compound & symmetry & theory & result \\
\hline
Cu2 Gd1 Ir1 O8 Sr2 & P4/mmm & r2SCAN & energy above the convex hull 48 meV/atom; cohesive energy 5.23 eV atom⁻¹; DOS at the Fermi level 0.33 per eV per atom; Sommerfeld parameter γ from the bare DOS at E$_F$ 10.9 mJ/(mol K²); mass per unit volume 7.56 g/cc; SOC-corrected formation energy -2.013 eV atom⁻¹ \\
La1 N1 Ni2 P1 & Cmcm & PBEsol+DMFT & electronic specific heat coefficient C$_{el}$/T 9.800 mJ/(mol K²) \\